Simulation summary

When AgAu6Zn5 (Cmmm) is calculated with r2SCAN meta-GGA, the cell volume (Z = 2) is 383.0 Å³.